Simulation summary

| crystal | space group | theory | result |
|---|---|---|---|
| niobium selenide (NbSe<sub>2</sub>) | #194 | PBEsol | unit cell volume 142.3 Å³; number of formula units Z 2 |
| scandium indium nitride (Sc<sub>5</sub>InN<sub>6</sub>) | #12 | PET-MAD-S 1.6 (machine-learned potential) | unit cell volume (24 atoms) 276.2 Å³; volume per atom 11.51 Å³ |